First-principles data

| Crystal | Method | Remark | Result |
|---|---|---|---|
| Pnma MoGe₂(100) on top of Fm3̄m NiSi₂(111) | r2SCAN+rVV10 | - | work of separation W_sep 2.35 J m-2; shortest film–substrate distance 2.33 Å; work function difference (MoGe₂ minus NiSi₂) 0.29 eV |
| P-6m2 GaSe(0001) on Immm Na2PtO2(010) | r2SCAN+rVV10 | - | work of separation W_sep 0.438 J m-2; shortest film–substrate distance 3.02 Å; interfacial dipole 0.591 eV |
| Fddd TiSi₂(001) on top of Fm3̄m CaO(100) | r2SCAN+rVV10 | this method failed a lab check: work of separation | work of separation W_sep 0.91 J m-2 |
| P6₃mc CdSe(101̄0) on top of Pnma Cs₂S(101) | r2SCAN+rVV10 | - | work of separation W_sep 0.39 J m-2; shortest film–substrate distance 2.42 Å; interfacial dipole 1.88 eV |
| Fm3̄m K₂Se(110) on top of Cc Ga₂Se₃(010) | r2SCAN+rVV10 | - | work of separation W_sep 0.822 J m-2; shortest film–substrate distance 2.37 Å; interfacial dipole -1.77 eV |
| Fm3̄m LaSb(100) on top of P6₃/mmc LiO(101̄2) | r2SCAN+rVV10 | this method failed a lab check: work of separation | work of separation W_sep 2.06 J m-2 |
| P42/nmc HfO2(001) on I4/mmm Ca2ZnN2(001) | r2SCAN+rVV10 | - | work of separation W_sep 1.17 J m-2; shortest film–substrate distance 2.30 Å; interfacial dipole 1.19 eV |
| Pm3̄m TmMg(110) on top of R3̄m Bi₂Se₃(0001) | r2SCAN+rVV10 | this method failed a lab check: work of separation | work of separation W_sep 2.41 J m-2 |
| F4̄3m GaAs(110) on top of Fm3̄m Ba₂MgWO₆(110) | r2SCAN+rVV10 | - | work of separation W_sep 0.706 J m-2; shortest film–substrate distance 1.94 Å; interfacial dipole 1.34 eV |
| R-3m Bi(0001) on F-43m SiGe(110) | r2SCAN+rVV10 | this method failed a lab check: work of separation | work of separation W_sep 0.840 J m-2 |
| Cmc2₁ Ca₃Ti₂O₇(100) on top of I4/mmm SrO₂(001) | r2SCAN+rVV10 | - | work of separation W_sep 0.562 J m-2; shortest film–substrate distance 2.46 Å; interfacial dipole -0.241 eV |
| Pnma GdAlO₃(001) on top of Fd3̄m Si(110) | r2SCAN+rVV10 | - | work of separation W_sep 2.18 J m-2; shortest film–substrate distance 1.77 Å; interfacial dipole -2.48 eV |